[r2SCAN + SOC] Na2S·5H2O (space group Cmcm), p-type carriers (remark: The holes are so heavy that they may hop rather than move in bands, which the calculation assumes): S at carrier concentration 1e+18 cm⁻³ and T = 600 K = 824 μV/K, S at carrier concentration 1e+19 cm⁻³ and T = 600 K = 626 μV/K, S at carrier concentration 1e+20 cm⁻³ and T = 600 K = 427 μV/K, S at carrier concentration 1e+21 cm⁻³ and T = 600 K = 228 μV/K